Simulation summary

compound, space group, functional, result, measured
LaF₃, P3̄m1, r2SCAN meta-GGA, energy of formation -4.4 eV per atom, "LaF3 (P-3c1): formation enthalpy -421 kcal/mol, or -4.56 eV/atom (298 K)"
Sr₂Ag₂TeSeF₂, P4mm, r2SCAN meta-GGA, energy above hull 17 meV/atom; cohesive energy 4.19 eV/atom; density 6.15 g/cm³; formation energy with spin-orbit coupling -2.202 eV/atom, -
Ti₃Cu₂Au₂, I4/mmm, r2SCAN meta-GGA, states at the Fermi level 0.36 per eV per atom, -
BaYInBr₆, P3̄1c, r²SCAN+rVV10, "electrons per atom (filled shells, Br 4p) 5.5; band centre from the valence band top (filled shells, Br 4p) -2.38 eV", -